DFT results

1. Ti4CO3 [Pm-3m]: PBEsol unit cell volume (8 atoms) 76.42 Å³
2. PbDy3C [Pm-3m]: r2SCAN cell volume V (Z = 1) 117.0 Å³